Calculated properties

crystal, method, remark, result
I-4 ZnIn2Te4(100)/Cmcm SnSe(010) interface, r²SCAN+rVV10, -, ideal work of separation 0.211 J m-2; shortest nearest-neighbor distance across the interface 3.60 angstrom; interface dipole (ID) -0.0658 eV
2L-Hf3Se2, r²SCAN+rVV10, this method failed a lab check: work of separation, W_sep 0.499 J m-2